- SmTbY2N4 (P2/m): r²SCAN energy offset between the first and second valence bands 0.00 eV